Calculated properties

PtCu3 (space group Pm-3m), (111) surface by r²SCAN (remark: on (111), nearest to Cu and Pt) -> energy of H2S's fragments side by side in r2SCAN -1.25 eV